Computed values

Compound & Symmetry & Method & Result \\
\hline
RbLi2Be2F7 & P21/c & r²SCAN shifted to the HSE06 gap & refractive index at long wavelengths 1.35; electronic permittivity 1.82; refractive index at 589 nm 1.35; birefringence at long wavelengths 0.001; birefringence at 589 nm 0.001; Abbe number 130 \\
Zn(AsF6)2 & P-1 & r²SCAN+rVV10 shifted to the HSE06 gap & refractive index at long wavelengths 1.47; electronic permittivity 2.18; refractive index at 589 nm 1.48; birefringence at long wavelengths 0.003; birefringence at 589 nm 0.003; Abbe number 88 \\
Zn7Mo6O24 & P-1 & r²SCAN+U shifted to the HSE06 gap & refractive index at long wavelengths 2.09; electronic permittivity 4.37; refractive index at 589 nm 2.09; birefringence at long wavelengths 0.058; birefringence at 589 nm 0.063; onset of direct absorption at 1 per μm 1.79 eV \\
RbBaInP2 & C2/m & r²SCAN+rVV10 shifted to the HSE06 gap & refractive index at long wavelengths 2.82; electronic permittivity 7.94; refractive index at 589 nm 3.18; birefringence at long wavelengths 0.174; birefringence at 589 nm 0.296; onset of direct absorption at 1 per μm 1.12 eV \\
Cs2AgCrCl6 & P-3m1 & r²SCAN+U+rVV10 shifted to the HSE06 gap & refractive index at long wavelengths 1.81; electronic permittivity 3.28; refractive index at 589 nm 1.85; birefringence at long wavelengths 0.031; birefringence at 589 nm 0.039; Abbe number 24 \\
Na2CoCuH6 & P-3m1 & r²SCAN shifted to the HSE06 gap & refractive index at long wavelengths 2.07; electronic permittivity 4.28; refractive index at 589 nm 2.28; birefringence at long wavelengths 0.615; birefringence at 589 nm 0.885; onset of direct absorption at 1 per μm 2.28 eV \\
PI3 & P63 & r²SCAN+rVV10 shifted to the HSE06 gap & refractive index at long wavelengths 2.37; electronic permittivity 5.61; refractive index at 589 nm 2.60; birefringence at long wavelengths 0.302; birefringence at 589 nm 0.359; onset of direct absorption at 1 per μm 2.75 eV \\
MnPS3 & P2_1/c & r²SCAN shifted to the HSE06 gap & refractive index at long wavelengths 2.41; electronic permittivity 5.81; refractive index at 589 nm 2.53; birefringence at long wavelengths 0.138; birefringence at 589 nm 0.152; Abbe number 15 \\
K2PdTe2 & Immm & r²SCAN+rVV10 shifted to the HSE06 gap & refractive index at long wavelengths 2.65; electronic permittivity 7.04; refractive index at 589 nm 3.72; birefringence at long wavelengths 1.026; birefringence at 589 nm 2.690; onset of direct absorption at 1 per μm 2.18 eV \\
BiGa2O2(AsO4) & C2/c & r²SCAN shifted to the HSE06 gap & refractive index at long wavelengths 2.02; electronic permittivity 4.09; refractive index at 589 nm 2.08; birefringence at long wavelengths 0.124; birefringence at 589 nm 0.138; Abbe number 26 \\
Tl3NiMn2F9 & P-3m1 & r²SCAN+U shifted to the HSE06 gap & refractive index at long wavelengths 1.80; electronic permittivity 3.23; refractive index at 589 nm 1.83; birefringence at long wavelengths 0.000; birefringence at 589 nm 0.000; Abbe number 34 \\
BaBiO(BO3) & Pnma & r²SCAN shifted to the HSE06 gap & refractive index at long wavelengths 1.95; electronic permittivity 3.80; refractive index at 589 nm 1.99; birefringence at long wavelengths 0.100; birefringence at 589 nm 0.113; Abbe number 32 \\